First-principles data

Ag2SnSSe2 (#36) by DFT-PBEsol -> volume of the conventional unit cell (Z = 4) 615.9 Å³, volume per atom 25.66 Å³
Zn3GaAl (#186) by DFT-PBEsol -> volume of the conventional unit cell 152.1 Å³, number of formula units Z 2